DFT results

| crystal | symmetry | theory | direct-transition absorption onset at α = 1 × 10⁴ cm⁻¹ [eV] | calculated energy difference ΔE (absorption onset minus band gap) [eV] | direct-transition absorption onset at α = 10 × 10⁴ cm⁻¹ [eV] | α<sub>dir</sub>(589 nm) [per μm] | ideal solar cell efficiency η (thickness L = 0.5 μm, direct absorption) [%] |
|---|---|---|---|---|---|---|---|
| Cl<sub>2</sub>Cu<sub>3</sub>O<sub>6</sub>Te<sub>2</sub> | C2/m | r2SCAN+rVV10 shifted to the HSE06 gap | 3.49 | 0.30 | 3.53 | 0.00 | 1.3 |
| ZnHfN2 | I-42d | r2SCAN shifted to the HSE06 gap | 4.13 | 0.88 | 4.53 | 0.00 | 0.0 |
| ILiNa<sub>4</sub>O<sub>6</sub> | C2/m | r2SCAN shifted to the HSE06 gap | 4.83 | 0.69 | 5.51 | 0.00 | 0.0 |
| C10H11BrN4 | P-1 | r2SCAN+rVV10 shifted to the HSE06 gap | 4.41 | 0.10 | 4.47 | 0.00 | 0.0 |